Simulation summary

Si5C4Ge in R3m was studied in rev-vdW-DF2, where its conventional cell volume (hexagonal axes) equals 377.7 Å³ and its number of formula units Z equals 3.
NdN in Fm-3m was studied in r²SCAN+rVV10, where its cell volume V (8 atoms) equals 135.8 Å³.
Within rev-vdW-DF2, InAlBr₄ in P1̄ is found to have a cell volume V of 177.4 Å³ and a number of formula units Z of 1.
Within PET-OMat-S (machine-learned potential), Mg₂N₂S in C2/m is found to have a volume of the conventional unit cell (10 atoms) of 135.5 Å³.
Within PBEsol, K₄I₃Cl in Pm3̄m is found to have a unit cell volume (8 atoms) of 324.7 Å³ and a volume per atom of 40.58 Å³.
Lu2NiSi6 in Cmmm was studied in r2SCAN, where its cell volume (Z = 2) equals 297.5 Å³.
MgS₂ in P4̄2₁m was studied in HSEsol, where its unit-cell volume equals 116.1 Å³, its number of formula units Z equals 2 and its volume per atom equals 19.35 Å³.
Within r2SCAN, Zr₄Co₇Si₆ in Im3̄m is found to have a unit cell volume of 455.6 Å³ and a number of formula units Z of 2.
Within PBEsol, RbAgO2 in C2/c is found to have a cell volume V of 345.7 Å³ and a number of formula units Z of 4.
Within PET-OMat-S (machine-learned potential), Y₂AlSi₂ in Immm is found to have a cell volume of 204.4 Å³, a number of formula units Z of 2 and a volume per atom of 20.44 Å³.
Within r2SCAN, NpH2 in Fm-3m (remark: not the ground state) is found to have a conventional cell volume of 144.9 Å³ and a number of atoms in the cell of 12.
Ca₅Ga₂Bi in I4/mcm was studied in r2SCAN, where its unit cell volume equals 958.4 Å³ and its number of formula units Z equals 4.
Within r2SCAN, ScMn6Fe2Ge4 in Cmmm is found to have a unit cell volume of 394.4 Å³ and a number of atoms in the cell of 26.
Within PBE, LuB₃O₆ in P6₃ is found to have a cell volume of 181.6 Å³ and a number of atoms in the cell of 20.
Ni8Ir18Au in Immm was studied in r2SCAN, where its volume of the conventional unit cell equals 717.7 Å³ and its number of atoms in the cell equals 54.
Within PBEsol, Fe2Ga8AlIn in I4/m is found to have a unit cell volume (24 atoms) of 391.2 Å³ and a volume per atom of 16.30 Å³.